DFT results

## triclinic GaSc3O4 (P-1)
DFT (r2SCAN) results
density ρ: 4.35 g/cc
decomposition energy ΔE_d (compound minus competing phases): 91 meV per atom
cohesive energy of the solid: 6.50 eV per atom
density of states at the Fermi energy: 0.06 per eV per atom

## monoclinic Sm4AsS3 (C2/m)
DFT (r2SCAN) results
density ρ: 6.79 g/cc
decomposition energy ΔE_d (compound minus competing phases): 1 meV per atom
density of states at the Fermi energy: 0.39 per eV per atom